crystal; space group; theory; result
Mo4W2Ta2Ti; C2/m, No. 12; r²SCAN; "Mo 4d PDOS per atom integrated over occupied states 5.3; occupied Mo 4d band center relative to the Fermi level -2.27 eV"
ZnAu2RhSc4; R-3m, No. 166; r²SCAN; "nearest-neighbour bond length d(Sc–Rh) 2.77 Å; nearest-neighbour bond length d(Sc–Au) 2.82 Å; nearest-neighbour bond length d(Sc–Zn) 2.93 Å"